DFT results

| Compound | Symmetry | Method | Result |
|---|---|---|---|
| Ti4Ag7Zn2Ga3 | P4/mmm | r2SCAN+rVV10 | cell volume V (Z = 1) 253.9 Å³ |
| ZrZn₂Ge | P4/mmm, no. 123 | DFT (r2SCAN) | cell volume (4 atoms) 65.60 Å³ |
| Ta₃PdZn₂ | P4/mmm, no. 123 | vdW-DF2 | cell volume V (Z = 1) 105.8 Å³ |
| Sr2RuFeO6 | C2/m | DFT-PBEsol | unit cell volume 230.2 Å³; number of formula units Z 2; volume per atom 11.51 Å³ |
| Sc₂Ni₆B | Fm3̄m, no. 225 | DFT (r2SCAN) | unit cell volume (36 atoms) 423.7 Å³ |
| CsCo₂P₂ | I4/mmm, no. 139 | r2SCAN+rVV10 | unit cell volume (10 atoms) 192.9 Å³; volume per atom 19.29 Å³ |
| ZrTi3B2 | P-1 | PET-OMat-S (machine-learned potential) | unit cell volume 168.4 Å³; number of formula units Z 2; volume per atom 14.03 Å³ |
| NiAuBi₂ | P3̄m1, no. 164 | DFT (r2SCAN) | unit cell volume 89.85 Å³; number of atoms in the cell 4 |
| LiY | Cmmm | DFT-PBEsol | unit-cell volume 99.83 Å³; number of formula units Z 2 |
| Ga₅Al₃Se₅S₃ | P3m1, no. 156 | HSE06+D3 | cell volume V 383.5 Å³; number of formula units Z 1; volume per atom 23.97 Å³ |
| V6CrOs4Ru | Imm2 | hybrid DFT (HSE06) | unit cell volume 313.8 Å³; number of formula units Z 2 |
| Li₂InScSe₃S | P1, no. 1 | DFT (r2SCAN) | volume of the unit cell 203.9 Å³; number of formula units Z 1 |